CoZnSb2 (space group P-3m1) / r2SCAN / unit cell volume (Z = 1): 76.36 Å³